Computed values

- monoclinic Ti$_{10}$B$_{3}$C$_{3}$Si$_{4}$ (space group P2/m): r2SCAN meta-GGA unit-cell volume 258.1 Å³, number of atoms in the cell 20, volume per atom 12.91 Å³
- Lu3Ga5O12 (space group Ia-3d): r2SCAN meta-GGA unit cell volume 1803 Å³, number of atoms in the cell 160